Simulation summary

Formula, Space group, Method, Static relative permittivity
Ag1 O2 Pd1, P2/m, r2SCAN meta-GGA, 17.9